compound	space group	functional	result
Mg-Al compound Mg23Al30	No. 148	r2SCAN	cell volume V (hexagonal axes, 159 atoms) 2997 Å³; volume per atom 18.85 Å³
3R-niobium disulfide	No. 160	HSE06+D3(BJ)	conventional cell volume (hexagonal axes, 9 atoms) 162.6 Å³; volume per atom 18.06 Å³
antimony trisulfide	No. 8	r2SCAN+rVV10	unit-cell volume 1052 Å³; number of formula units Z 8
CdI2-type hafnium disulfide	-	MACE-MPA-0+D3(BJ) (machine-learned potential)	conventional cell volume 64.77 Å³; number of formula units Z 1; volume per atom 21.59 Å³
hafnium silicon telluride	No. 129	PBEsol	cell volume (6 atoms) 126.4 Å³
copper cadmium aluminum telluride CuCdAlTe3	No. 20	HSE06	conventional cell volume 721.2 Å³; number of atoms in the cell 24
Ca3AlNSb2	No. 71	MACE-MPA-0 (machine-learned potential)	cell volume V 326.0 Å³; number of atoms in the cell 14
Cs4SrMnSe4	I222	PBE	cell volume 832.4 Å³; number of atoms in the cell 20
PoPBr	No. 156	HSE06+D3(BJ)	unit cell volume (Z = 1) 76.64 Å³; volume per atom 25.55 Å³
Co-Pt compound Co4Pt	No. 11	r2SCAN+rVV10	unit cell volume 116.1 Å³; number of formula units Z 2
NbC	P63/mmc	PET-OMAD-S (machine-learned potential)	cell volume V (Z = 2) 51.75 Å³
holmium manganese silicide HoMn2Si2	No. 139	SCAN+rVV10	volume of the unit cell 152.8 Å³; number of atoms in the cell 10; volume per atom 15.28 Å³
Rh-Cu compound RhCu2	No. 227	PET-OMat-S (machine-learned potential)	cell volume 303.1 Å³; number of formula units Z 8
barium molybdenum oxide Ba3Mo2O9	No. 167	r2SCAN	unit-cell volume (hexagonal axes, Z = 6) 1238 Å³
Zr2PdAu3	P4mm	r2SCAN	volume of the unit cell 109.9 Å³; number of atoms in the cell 6
Nd2Mg3O2Br8	No. 164	r2SCAN	unit cell volume (Z = 1) 400.4 Å³